## CaPdSb2O6 [R3]
DFT (r2SCAN) results
orientationally averaged refractive index in the long-wavelength limit: 2.303